[DFT (LDA)] Ni-Co compound NiCo3 (Pm-3m): softest optical mode frequency at q = 0 (negative if unstable) = 191.2 cm⁻¹
[PET-OMAD-S (machine-learned potential)] Cu3AsS4 (P-43m), (001)-plane biaxial strain: +1.6%: softest optical mode frequency at q = 0 (negative if unstable) = 74.11 cm⁻¹
[DFT-r2SCAN] Li2ZnIn2Se4S (Cm): softest optical mode frequency at q = 0 (negative if unstable) = 37.51 cm⁻¹, average high-frequency dielectric constant = 5.529, directionally averaged long-wavelength refractive index = 2.351
[HSE06+D3(BJ)] Ge3SeS5 (R3): softest optical mode frequency at q = 0 (negative if unstable) = 103.7 cm⁻¹
[PET-MAD-S 1.6 (machine-learned potential)] strontium tin sulfide (SrSnS2) (Cm): softest optical mode frequency at q = 0 (negative if unstable) = -62.59 cm⁻¹
[DFT-HSE06] Ca3SeC3 (P-6m2): softest optical mode frequency at q = 0 (negative if unstable) = 88.92 cm⁻¹
[DFT-r2SCAN] Hf3Mn2In (Cmmm), on the lattice of Hf3Ti2In: softest optical mode frequency at q = 0 (negative if unstable) = 91.78 cm⁻¹
[DFT-HSE06] Ca3SbIBr2 (P4/mmm): softest optical mode frequency at q = 0 (negative if unstable) = 20.30 cm⁻¹